{"compound": "KBOF2", "space_group": "P2_1/c", "system": "vacancy on the fluorine sublattice (VF), site 4e at 0.49 0.65 0.07", "method": "HSE06", "remark": "further charges may be stable", "(0/+1) CTL above the VBM [eV]": 6.04, "(0/+1) CTL below the CBM [eV]": 2.07, "(-1/0) CTL above the VBM [eV]": 7.10, "(-1/0) CTL below the CBM [eV]": 1.01}
{"compound": "BiScO3", "space_group": "Pnma", "system": "CB electrons", "method": "HSE06 + SOC", "peak τ-scaled power factor σS²/τ at room temperature [×10¹⁰ W/(m K² s)]": 19, "peak τ-scaled power factor σS²/τ at 600 K [×10¹⁰ W/(m K² s)]": 37, "peak τ-scaled power factor σS²/τ at 900 K [×10¹⁰ W/(m K² s)]": 45}
{"compound": "Y6Ag5Al", "space_group": "Cmmm", "method": "r2SCAN", "remark": "metallic, and in good metals electrons carry most of the heat", "K/μ": 2.31, "longitudinal wave speed cL [km s⁻¹]": 4.19, "speed of sound (transverse waves) [km s⁻¹]": 2.19, "average elastic wave velocity vm [km s⁻¹]": 2.45, "θ_Debye [K]": 254, "minimum lattice contribution to the thermal conductivity [W m⁻¹ K⁻¹]": 0.58}
{"compound": "CaCdSe2", "space_group": "R-3m", "method": "r2SCAN+rVV10", "magnetic moment [μB/atom]": 0.0}
{"compound": "HfZrS3Se", "space_group": "C2/m", "system": "sheet, 2 layers", "method": "r2SCAN+rVV10", "surface ionization energy [eV]": 6.4}
{"compound": "SrPtZn(10-10) surface", "space_group": "P-62m", "system": "18.8 Å film", "method": "TASK", "workfunction [eV]": 1.3}
{"compound": "Ba7CuFe6F34", "space_group": "C2/m", "method": "r2SCAN+U", "bandgap pressure coefficient αP [meV/GPa]": -8.6, "calculated change in band gap per unit volumetric strain [eV]": 0.49, "calculated change in the smallest direct energy gap per unit volumetric strain [eV]": 0.49, "d ln M/d ln V": 0.00, "modulus of hydrostatic compression [GPa]": 57.1}
{"compound": "melt-quenched amorphous Fe56Hf18Si16Ta10", "method": "r2SCAN", "remark": "a learned potential made the glass", "density ρ [g/cc]": 10.1}
{"compound": "BaMnGaF7", "space_group": "C2/c", "method": "r2SCAN+U", "shear elastic modulus [GPa]": 27.9, "E [GPa]": 74.1, "Poisson's ratio (μ)": 0.33, "density ρ [g/cc]": 4.92, "modulus of hydrostatic compression [GPa]": 70.7, "universal elastic anisotropy index": 0.40}
{"compound": "Ba3As2O", "space_group": "Pbam", "system": "at 300 K", "method": "r2SCAN+rVV10", "median free path ℓ of the phonons that carry heat [nm]": 5.5, "median phonon group velocity (heat-carrying modes) [km s⁻¹]": 1.9, "median relaxation time of heat-carrying phonons [ps]": 3.7}
{"compound": "GaP", "system": "vacancy on the phosphorus sublattice complexed with a substitutional cadmium impurity at the gallium site (VP–CdGa)", "method": "HSE06", "remark": "v_P can rearrange into a lower defect", "pair binding energy for (Cd_Ga-V_P)•• formed from Cd_Ga′ + V_P••• (energy released on pairing) [eV]": 1.57, "pair binding energy for (Cd_Ga-V_P)× formed from Cd_Ga′ + V_P• (energy released on pairing) [eV]": 1.32, "pair binding energy for (Cd_Ga-V_P)′ formed from Cd_Ga′ + V_P× (energy released on pairing) [eV]": 1.07, "pair binding energy for (Cd_Ga-V_P)′′ formed from Cd_Ga′ + V_P′ (energy released on pairing) [eV]": 0.42}
{"compound": "film of largely disordered MgSr on Al2O3, with 7 O/nm² at the interface", "method": "r2SCAN with HSE06 band edges", "remark": "a learned potential made the glass; doubtful", "barrier height ΦBp [eV]": 5.436}